When Sc₂MgB₄N [No. 166] is calculated with r2SCAN, the unit cell volume (hexagonal axes, 24 atoms) is 245.3 Å³.
When SnH₂ [No. 139] is calculated with PBEsol, the unit cell volume (Z = 2) is 72.43 Å³.
We ran PET-OMat-S (machine-learned potential) on Sr3FeRuO8 [R3m] and found that its unit cell volume (hexagonal axes) is 588.4 Å³ and its number of formula units Z is 3.
When Ga₂AlN₃ [No. 21] is calculated with HSE06, the unit cell volume (Z = 4) is 264.8 Å³.
We ran r2SCAN+rVV10 on RhO2H [P213] and found that its unit cell volume (Z = 4) is 123.7 Å³ and its volume per atom is 7.730 Å³.
We ran LDA on ordered Hg₀.₅Zn₀.₅Te [No. 160] and found that its unit cell volume (hexagonal axes, 12 atoms) is 366.4 Å³ and its volume per atom is 30.53 Å³.
When CaHgGe [P63/mmc] is calculated with LDA, the unit cell volume (6 atoms) is 135.6 Å³.
When CdNb₂O₆ (cadmium metaniobate) [No. 12] is calculated with r2SCAN+rVV10, the unit cell volume is 237.4 Å³, the number of formula units Z is 2 and the volume per atom is 13.19 Å³.
When Pt₅Cu [No. 123] is calculated with HSEsol, the unit cell volume is 85.52 Å³, the number of atoms in the cell is 6 and the volume per atom is 14.25 Å³.
We ran PET-MAD-S 1.6 (machine-learned potential) on La₂AgIn₃ [No. 156] and found that its unit cell volume (6 atoms) is 162.9 Å³ and its volume per atom is 27.15 Å³.
We ran PBEsol on ZrTiMo₂Si₄ [No. 25] and found that its unit cell volume is 123.1 Å³, its number of atoms in the cell is 8 and its volume per atom is 15.39 Å³.
When Mo4Cu [P-1] is calculated with r2SCAN, the unit cell volume is 74.97 Å³, the number of formula units Z is 1 and the volume per atom is 14.99 Å³.
When GeSiCSn [No. 31] is calculated with PBEsol, the unit cell volume (Z = 2) is 134.4 Å³.
When TiZr₂SnS₈ [No. 12] is calculated with optB86b-vdW, the unit cell volume (Z = 2) is 534.8 Å³.
We ran PBE on GaAl3Sb2As2 [Amm2] and found that its unit cell volume is 427.9 Å³ and its number of atoms in the cell is 16.
We ran r2SCAN+rVV10 on YAtBr₂ [No. 12] and found that its unit cell volume (Z = 4) is 614.7 Å³.